Calculated properties

## I6 In1 Rb2 Ti1 (P-1)
HSE06 results
computed E_g^dir: 1.71 eV
computed electronic band gap E_g with SOC included: 1.66 eV

## Al1 Mn1 Pt1 Ti1 (F-43m)
r2SCAN results
computed E_g^dir: 0.68 eV
computed electronic band gap E_g with SOC included: 0.50 eV

## Fr1 Gd1 Se2 (R-3m)
HSE06 results
computed E_g^dir: 2.69 eV
computed electronic band gap E_g with SOC included: 2.46 eV

## Ge1 N4 Si1 Zn2 (P21)
HSE06 results
computed E_g^dir: 4.16 eV
computed electronic band gap E_g with SOC included: 4.15 eV